According to r²SCAN+rVV10, an In₄As₃P(1 2 2) slab [Pmm2] has a surface energy per unit area of 0.73 J/m². According to r²SCAN, Co₂Rh₂IrPt₂ [C2/m] has a magnitude of the spin contribution to the cobalt magnetic moment in the presence of SOC of 2.19 Bohr magnetons, a magnitude of the spin contribution to the rhodium magnetic moment in the presence of SOC of 0.56 Bohr magnetons, a magnitude of the spin contribution to the iridium magnetic moment in the presence of SOC of 0.52 Bohr magnetons, a magnitude of the spin contribution to the platinum magnetic moment in the presence of SOC of 0.20 Bohr magnetons and a total spin magnetic moment with spin-orbit coupling of 6.13 μB per formula unit. According to HISS, Li [Im3̄m] (+2.4% [001] uniaxial strain, lateral dimensions fixed) has a computed bandgap energy of 0.00 eV. When unstrained Li (bcc, Im-3m) is measured, the band gap is 0 eV (a metal, no gap). At the r²SCANh level, K₂SiO₃ [P2₁/c] shows a computed bandgap energy of 5.38 eV. At the r²SCAN+rVV10 level, the TiS₂/ML WSi₂N₄ contact shows an unrelaxed interfacial cleavage energy of 0.306 J/m², an interface distance d of 3.31 Å, a contact work function of 5.91 eV and a shift of the vacuum level caused by the 2D overlayer of -0.713 eV. According to r²SCAN, a NaH₃Se₂O₆(1 0 1̄) slab [P2₁/c] (terminated by H (out of HO), with O, O (out of HO), O, NaHSe₂, O and HO beneath) has a surface energy per unit area of 0.26 J/m². At the r²SCAN level, Y3CoC4 [P-1] shows an occupation n_4d per Y atom of 2.0, a mean energy of the filled yttrium 4d states measured from the Fermi level of -3.22 eV, an occupation n_3d per Co atom of 7.9, a mean energy of the filled cobalt 3d states measured from the Fermi level of -2.23 eV, an occupation n_2p per C atom of 3.2 and a mean energy of the filled carbon 2p states measured from the Fermi level of -5.11 eV. At the PBEsol level, MgCdS₂ [Cm] shows a mean clamped-ion dielectric constant of 5.054 and a static refractive index n(0) averaged over directions of 2.248. At the r²SCAN+rVV10 level, K₆NbAs₃O [P2₁3] shows an elastic modulus c11 of 36.4 GPa, an elastic modulus c12 of 15.5 GPa and an elastic modulus c44 of 13.6 GPa. At the r²SCAN level, the (110) surface of orthorhombic Fe3B [Pnma] (ending in FeB over 2 Fe) shows a surface energy per unit area of 2.65 J/m². At the MS2 level, Nowotny–Juza LiZnP shows a computed min. direct gap of 2.08 eV. At the r²SCAN+rVV10 shifted to the HSE06 gap level, Cs₂BeHfS₄ [Fddd] shows a refractive index along the a axis at 589 nm of 2.14, an index of refraction for b-polarized light (589 nm) of 2.00 and a refractive index for 589 nm light polarised parallel to the c-axis of 1.98. According to r²SCAN, CaPt₂GaSi [P4/nmm] has a nearest-neighbour bond length d(Pt–Si) of 2.35 Å, a nearest-neighbour bond length d(Pt–Ga) of 2.57 Å and a nearest-neighbour bond length d(Ca–Pt) of 3.16 Å. According to r²SCAN, YNiSi₂ [R3̄m] has a reflectance (λ = 450 nm) of 46 %, a reflectance (λ = 550 nm) of 46 %, a reflectance (λ = 633 nm) of 45 % and a reflectance (λ = 650 nm) of 45 %. According to r²SCAN shifted to the HSE06 gap, KNa₂CuO₂ [I4mm] has a direct absorption edge (α = 1 μm⁻¹) of 4.00 eV, a computed offset of the absorption onset above the band gap of 0.72 eV, a direct absorption edge (α = 10 μm⁻¹) of 4.49 eV, a 589 nm absorption coefficient due to k-conserving transitions of 0.00 per μm and an ideal PCE at 0.5 μm absorber thickness (direct transitions only) of 0.1 %. At the r²SCAN level, AuSnAs₂ [C2/m] shows a wavelength of the reflectance dip of 530 nm and a reflectivity at the dip of 54 %.